First-principles data

[r²SCAN] Mg17Y2 (space group R-3m): color coordinate L* = 90, CIE a* = 0.00, colour coordinate b* = -1, metric chroma C*ab = 1
[r²SCAN] Ir9TiZr2 (space group P4/mmm): color coordinate L* = 78, CIE a* = -3, colour coordinate b* = -6, metric chroma C*ab = 6
[r²SCAN] Cr2MoV3 (space group P4/mmm): color coordinate L* = 81, CIE a* = -1, colour coordinate b* = 0.00, metric chroma C*ab = 1
[r²SCAN] ordered Pd3In0.75Ga0.25 (space group P4/mmm): color coordinate L* = 85, CIE a* = -1, colour coordinate b* = 6, metric chroma C*ab = 6